Simulation summary

| Crystal | Space group | Functional | Remark | Result |
|---|---|---|---|---|
| Ga<sub>2</sub>AlN<sub>2</sub>P | #44 | GAM | - | unit cell volume (12 atoms) 172.4 Å³ |
| Nb5Si3C | P63/mcm | r²SCAN | - | unit cell volume (Z = 2) 264.4 Å³ |
| GdZnPb | #194 | PBE | - | conventional cell volume (Z = 2) 148.5 Å³; volume per atom 24.76 Å³ |
| Cd2Ge | Fm-3m | PET-MAD-S 1.6 (machine-learned potential) | - | conventional cell volume 276.8 Å³; number of formula units Z 4 |
| MgHfCo<sub>2</sub> | #225 | PBEsol | - | volume of the unit cell (16 atoms) 221.2 Å³; volume per atom 13.82 Å³ |
| ZrTaRu<sub>2</sub> | #123 | PBEsol | - | unit-cell volume (4 atoms) 64.79 Å³ |
| RbAuZrTe<sub>3</sub> | #11 | r²SCAN+rVV10 | - | cell volume V 379.2 Å³; number of formula units Z 2 |
| SiN<sub>2</sub> | #205 | r²SCAN | - | unit cell volume (Z = 4) 87.57 Å³ |
| PdPtGeSi | Cm | MACE-MPA-0 (machine-learned potential) | - | unit cell volume 505.2 Å³; number of atoms in the cell 32 |
| Cu<sub>2</sub>Au | #71 | rSCAN | - | unit cell volume 81.38 Å³; number of atoms in the cell 6; volume per atom 13.56 Å³ |
| Zr<sub>3</sub>Se<sub>4</sub>Te<sub>2</sub> | #164 | r²SCAN+rVV10 | - | volume of the conventional unit cell 246.7 Å³; number of formula units Z 1 |
| B8 MgTe | - | PBEsol+D3(BJ) | - | unit cell volume 100.4 Å³; number of formula units Z 2 |
| Gd2RuAg3 | P63/mmc | PBE+U | - | conventional cell volume 250.2 Å³; number of atoms in the cell 12 |
| MnInSn | #47 | PBEsol | - | unit cell volume 123.5 Å³; number of formula units Z 2 |
| Ca<sub>2</sub>Ni<sub>3</sub>CuSiGe | #156 | PBEsol | - | unit cell volume (8 atoms) 136.2 Å³ |
| CdZn<sub>7</sub>P<sub>16</sub> | #7 | r²SCAN+rVV10 | - | cell volume V 954.2 Å³; number of formula units Z 2 |
| tetragonal PbTiO3 | P4mm | PBE | doubtful: it relaxed to a cell whose proportions differ from the given one's by over 8% | conventional cell volume 70.28 Å³; number of formula units Z 1 |
| SrCuSb | #194 | HISS | - | unit cell volume 157.5 Å³; number of formula units Z 2; volume per atom 26.26 Å³ |
| rock-salt HgO | Fm-3m | PBEsol | - | volume of the unit cell 113.9 Å³; number of atoms in the cell 8 |
| RbTlZn<sub>2</sub>Bi<sub>2</sub> | #164 | r²SCAN | - | cell volume 200.0 Å³; number of atoms in the cell 6; volume per atom 33.33 Å³ |
| Nb<sub>2</sub>AsP | #44 | PET-OMat-S (machine-learned potential) | - | cell volume V (8 atoms) 136.1 Å³ |
| In3Ga2Tl2P7 | R3m | PBEsol | - | unit cell volume (hexagonal axes) 1022 Å³; number of formula units Z 3 |
| InAlP<sub>2</sub> | #33 | r²SCAN | - | unit cell volume 367.0 Å³; number of atoms in the cell 16 |
| BaBi | #65 | r²SCAN+rVV10 | - | conventional cell volume (8 atoms) 303.1 Å³ |